DFT results

PET-MAD-S 1.6 (machine-learned potential) run on BaSrPF (P4/nmm, no. 129) finished: formation energy = -2.26 eV per atom
r2SCAN + SOC run on Ba₃InRhO₆ (R3̄c, no. 167), electrons in the conduction band finished: Seebeck coefficient at 900 K (doping 1e+18 per cm³) = -608 μV/K, Seebeck coefficient at 900 K (doping 1e+19 per cm³) = -412 μV/K, Seebeck coefficient at 900 K (doping 1e+20 per cm³) = -230 μV/K, Seebeck coefficient at 900 K (doping 1e+21 per cm³) = -115 μV/K